Simulation summary

formula & space group & case & functional & nanoparticle formation energy at a size of 5 nm, from slabs relaxed only with a machine-learned interatomic potential [eV/atom] \\
\hline
LaRh2P2 & P4/nmm & - & r2SCAN, with faces that PET-OMat relaxed and DFT didn't & -1.111 \\
hexagonal GdPtP & P$\bar{6}$m2 & face: (0 0 1) & r2SCAN, with faces that PET-OMat relaxed and DFT didn't & -1.323 \\
SrZnF4 & Cmc21 & - & r2SCAN, with faces that PET-OMat relaxed and DFT didn't & -3.351 \\